1. Ag2GaAlO4 in P-3m1: r²SCAN with HSE06 band edges p-type pinning level above the valence band edge -0.44 eV, E<sub>C</sub> − E<sub>F</sub> at the n-type dopability limit 0.14 eV
2. SrGa2Ge2O8 in P21/c: r²SCAN with HSE06 band edges (remark: only lower bounds) p-type pinning level above the valence band edge 2.37 eV, E<sub>C</sub> − E<sub>F</sub> at the n-type dopability limit 0.32 eV